Simulation summary

| Crystal | Space group | Case | Method | Result |
|---|---|---|---|---|
| RbCu₂VS₄ | Ama2, #40 | O on the S site (O_S) (next to 2 Cu and 1 V), 1-in-16 replacement | HSE | a-axis length 7.546 angstrom; length of lattice vector b 18.57 angstrom; lattice parameter c 5.429 angstrom; average distance from the dopant site to its 3 nearest neighbors 2.041 angstrom; ΔV/V (per-atom volumes) -0.163 % |
| WCo₄Rh₄ | Cm, #8 | - | GGA-PBEsol | a-axis length 11.07 angstrom; length of lattice vector b 3.632 angstrom; lattice parameter c 7.806 angstrom; density 12.39 g/cm3; average nearest-neighbour interatomic distance 2.550 angstrom; lattice angle β of the conventional cell 134.8 ° |